{"compound": "Ca4MgO5", "space_group": "R-3m", "system": "no spin", "method": "r2SCAN+U", "density [g/cm³]": 3.42}
{"compound": "tetragonal ordered Hg0.5Zn0.5Se", "space_group": "I-42d", "system": "point defect Nd_Hg, growth conditions most conducive to defect formation", "method": "r2SCAN+rVV10 with HSE06 band edges", "formation energy with Fermi level at valence band top (charge +1) [eV]": 0.56, "formation energy with Fermi level at valence band top (charge 0) [eV]": 1.56}
{"compound": "Hf2Al3C4", "space_group": "P63/mmc", "method": "LDA", "bulk modulus [GPa]": 215}
{"compound": "tetragonal intermetallic MnPdPt2", "space_group": "I4/mmm", "method": "r2SCAN", "formation energy [eV per atom]": -0.4}
{"compound": "trigonal P2Ra3S8", "space_group": "P-3m1", "method": "r2SCAN+rVV10 shifted to the HSE06 gap", "onset of direct absorption at 1 per μm [eV]": 3.80, "computed onset above band gap [eV]": 0.68, "onset of direct absorption at 10 per μm [eV]": 4.54, "direct absorption at 589 nm [per μm]": 0.00, "efficiency of an ideal solar cell 0.5 μm thick by direct absorption [%]": 0.4}
{"compound": "Ca2Cu5Ga4", "space_group": "Fmmm", "method": "r2SCAN", "width of hyperbolic range [eV]": 0.00, "mean interband ε2 from 800 to 2500 nm": 49}
{"compound": "orthorhombic intermetallic Sr3Ag3Zn2", "space_group": "Cmcm", "method": "r2SCAN", "nearest neighbours (Ag–Zn) [Å]": 2.69, "nearest neighbours (Sr–Ag) [Å]": 3.25}
{"compound": "V2CS2", "space_group": "P-3m1", "method": "r2SCAN+rVV10", "volume [Å³ per atom]": 14}
{"compound": "hexagonal intermetallic CaAgBi", "space_group": "P6_3mc", "system": "point defect Cr_Ca", "method": "r2SCAN+rVV10 with HSE06 band edges", "remark": "further charges may be stable", "unpaired electrons (charge -1)": 5}
{"compound": "monoclinic intermetallic Ti3CuGa3", "space_group": "C2/m", "method": "r2SCAN", "elastic constant (C44) [GPa]": 118, "elastic constant (C55) [GPa]": 76.7, "elastic constant (C66) [GPa]": 65.9, "elastic constant (C15) [GPa]": 1.0, "elastic constant (C25) [GPa]": 6.7, "elastic constant (C35) [GPa]": 0.1}
{"compound": "cubic intermetallic TiTaWCo", "space_group": "F-43m", "method": "PBEsol", "elastic constant C44 [GPa]": 88.16, "Poisson's ratio (Hill average)": 0.309, "longitudinal speed of sound in a polycrystal [km/s]": 5.158, "transverse speed of sound in a polycrystal [km/s]": 2.713, "elastic Debye temperature [K]": 368.9}
{"compound": "monoclinic LiOsO4 (lithium osmium oxide)", "space_group": "P2/c", "method": "r2SCAN", "states at the Fermi level per eV per atom of its element (Os 5d)": 0.91, "states at the Fermi level per eV per atom of its element (O 2p)": 0.22}